First-principles data

* (110) Sc$_{2}$CrB$_{6}$ surface [Pbam, #55], B-terminated, with a half-occupied layer of B and ScCrB beneath and, on the other side, Sc-terminated, with B, a half-occupied layer of B, B and Sc beneath: r2SCAN average surface formation energy 3.45 J m-2, directionally averaged mean tensile surface stress f 1.7 N/m
* Li$_{4}$AuNI$_{2}$ [Immm, #71]: HSE06 lowest zone-centre optic mode frequency (negative when imaginary) -94.98 cm^-1
* ThNi [Pnma, #62]: r2SCAN density ρ 11.27 g/cm^3, decomposition energy ΔE$_{d}$ (compound minus competing phases) -8 meV atom⁻¹, crystal binding energy relative to isolated atoms 5.68 eV atom⁻¹, total DOS at the Fermi energy 0.80 per eV per atom
* CoO6WY2 [R-3, No. 148], NM calculation: r²SCAN+rVV10 N(E) within ~0.2 eV of E$_{F}$ 0.505 states/eV per atom, relative energy (reference: run with ferromagnetic initial moments) 1284 meV per Co atom
* HfPt$_{8}$ [I4/mmm, #139]: r2SCAN DOS at the Fermi level (SOC included) 0.89 per eV per atom, cohesion energy calculated with SO coupling 5.79 eV atom⁻¹
* (110) CuCd$_{2}$InS$_{4}$ surface [I-42m, #121], CuInS$_{2}$-terminated, with S beneath, from the bulk band edges: r2SCAN surface ionisation energy 5.4 eV
* (010) AlCl3 surface [C2/m, No. 12], terminated by 2 Cl, with Al beneath: r²SCAN+rVV10 E − E$_{VBM}$ of occupied surface states 0.90 eV, mean of the two principal surface stresses (tension positive) 0.1 N/m
* V$_{2}$RhAu [P4/mmm, #123]: r2SCAN reflectance at 450 nm 62 %, reflectance at 550 nm 60 %, reflectance at 633 nm 56 %, reflectance at 650 nm 56 %
* alpha-Al2O3 [R-3c], Cl on O's site next to F on O's site: HSE06 (remark: the host may rearrange around Cl_O(-1)) complex binding energy (positive = bound) for (Cl$_\text{O}$–F$_\text{O}$)$^{2-}$ from Cl$_\text{O}^{-}$ + F$_\text{O}^{-}$ 1.65 eV
* SiS$_{2}$(110)/GeS(100) interface: r²SCAN+rVV10 work of separation 0.19 J m-2, shortest film–substrate distance 3.29 Å, interface dipole potential step ΔV -0.10 eV
* Sr4TaTi3O12 [Im-3m], neutral B interstitial, 40-atom cell: r2SCAN N(E) within ~0.4 eV of E$_{F}$ 0.230 states/eV per atom
* FeCo$_{5}$Ga$_{4}$ [P4/mmm, #123]: r2SCAN ε$_{2}$^inter(3 eV) 12, ε$_{2}$^inter(5 eV) 9.0
* Na$_{3}$PaSe$_{4}$ [Cmmm, #65]: r²SCAN+rVV10 energy above the convex hull 28 meV atom⁻¹, crystal binding energy relative to isolated atoms 4.13 eV atom⁻¹, density ρ 5.03 g/cm^3, ΔH$_{f}$ (incl. SOC) -1.508 eV atom⁻¹
* SrCaPtAu [F-43m, #216]: r2SCAN Pt 5d orbital occupancy per atom 9.5, platinum 5d band centre (filled states only, Fermi level at zero) -2.68 eV, Au 5d orbital occupancy per atom 9.9, gold 5d band centre (filled states only, Fermi level at zero) -4.85 eV
* Hf$_{2}$AuNi [Amm2, #38]: HSE06 (remark: doubtful: it includes the strain energy of another functional's geometry) E$_{f}$ -0.4 eV atom⁻¹
* ScZrRuCu [F-43m, #216]: r2SCAN elastic modulus c$_{11}$ 189 GPa, elastic modulus c$_{12}$ 119 GPa, elastic modulus c$_{44}$ 57.7 GPa
* SrPd$_{5}$Sn$_{3}$ [Cmcm, #63]: r2SCAN ratio of absorption cross-section to particle volume for a small sphere suspended in water at wavelengths of 400 to 700 nm 26 μm²/μm³, ratio of absorption cross-section to particle volume for a small sphere suspended in water at wavelengths of 700 to 1350 nm 5.2 μm²/μm³
* Na$_{3}$Cm$_{2}$(BO$_{3}$)$_{3}$ [Amm2, #38]: r2SCAN density-of-states mass of conduction electrons 0.55 m0, conduction band effective density of states N$_{c}$ at 300 K 1e+19 cm^-3, CB1–CB2 separation within the CBM spin channel 0.62 eV, m$_{h}$* 3.7 m0, valence-band density-of-states effective mass 5.4 m0, effective valence band density of states (300 K) 3.2e+20 cm^-3
* Na$_{2}$TmYTe$_{4}$ [P2/m, #10]: HSE06 (remark: 4f levels left out) calculated lowest direct bandgap 1.83 eV, calculated band gap including spin-orbit coupling 1.53 eV, calculated minimum direct band gap with spin-orbit coupling 1.53 eV
* NaAg$_{3}$SiSe$_{4}$ [P-43m, #215]: PET-OMAD-S (machine-learned potential) lowest zone-centre optic mode frequency (negative when imaginary) -29.45 cm^-1
* RbGaS$_{2}$ [C2/c, #15]: r²SCAN+rVV10 energy above the convex hull 0.0 meV atom⁻¹, crystal binding energy relative to isolated atoms 3.76 eV atom⁻¹, density ρ 3.51 g/cm^3
* Hf$_{3}$Co$_{2}$NiSi$_{3}$ [P3m1, #156]: MACE-MPA-0 (machine-learned potential) volume per atom 16 Å^3/atom
* NbCoNiAl [F-43m, #216], at 3 GPa: SevenNet-l3i5 (machine-learned potential) lowest zone-centre optic mode frequency (negative when imaginary) -29.66 cm^-1
* LiTlHfF$_{6}$ [P-31c, #163]: r2SCAN electron band mass 0.99 m0
* Ti$_{2}$Cu$_{3}$Ga [P4/mmm, #123]: r2SCAN volume per atom 14 Å^3/atom
* NiCu2Au [I-4m2]: r2SCAN ρλ product along the least favorable axis 9.27 ×10⁻¹⁶ Ω m²
* (130) Ti$_{3}$SnO surface [Cmcm, #63]: RPBE nitrogen adsorption energy calculated with the RPBE functional -2.11 eV
* (101) Nb$_{5}$Ga$_{3}$ surface [I4/mcm, #140], 4.5 Å film: PBEsol N(E) within ~0.2 eV of E$_{F}$ 0.829 states/eV per atom
* MgRh$_{4}$ZnAl$_{2}$ [P4/mmm, #123]: r2SCAN hyperbolic window width 0.00 eV, average interband dielectric loss factor ε″ over the 800–2500 nm band 17
* RhNi$_{2}$Sn [P4/mmm, #123]: optB88-vdW volume per atom 14 Å^3/atom
* La$_{3}$SnTe$_{2}$ [Immm, #71]: r²SCAN+rVV10 DOS at the Fermi level (SOC included) 0.37 per eV per atom
* Sm$_{2}$Mn$_{12}$P$_{7}$ [P-6, #174]: r2SCAN partial DOS of Sm 5d states at E$_{F}$ per eV and Sm atom 0.48, partial DOS of Mn 3d states at E$_{F}$ per eV and Mn atom 0.65, partial DOS of P 3p states at E$_{F}$ per eV and P atom 0.093